Computed values

According to r²SCAN, Y4P3Bi (Pm-3m) (at 1 GPa) has a reflectance (589 nm) of 36.23 %, a n(589 nm) of 3.253, an imaginary refractive index (589 nm) of 1.522, a n(193 nm) of 1.687 and an imaginary refractive index (193 nm) of 2.057. At the LDA level, HgGeSe (P3m1) shows a reflectance (589 nm) of 67.05 %, a n(589 nm) of 4.795, an imaginary refractive index (589 nm) of 4.962, a n(193 nm) of 0.870, an imaginary refractive index (193 nm) of 1.859 and a lowest optical-branch frequency at the BZ center (negative for an imaginary mode) of 95.68 1/cm. According to GGA-PBEsol, CoTiCl6 (R-3) has a reflectance (589 nm) of 22.48 %, a n(589 nm) of 2.413, a n(193 nm) of 1.659 and an imaginary refractive index (193 nm) of 0.432. At the GGA-PBEsol level, Mo3CrAl2C2 (P3m1) (remark: doubtful: two programs disagree under PBEsol) shows a reflectance (589 nm) of 40.46 % and an imaginary refractive index (589 nm) of 1.943. According to r²SCAN, B2 TiIr has a reflectance (589 nm) of 42.34 %, an imaginary refractive index (589 nm) of 1.901 and a n(193 nm) of 1.084. At the GGA-PBEsol level, Pb2HgSnS4 (Pmm2) shows a reflectance (589 nm) of 48.43 %, an imaginary refractive index (589 nm) of 2.278, a n(193 nm) of 1.098 and an imaginary refractive index (193 nm) of 1.701.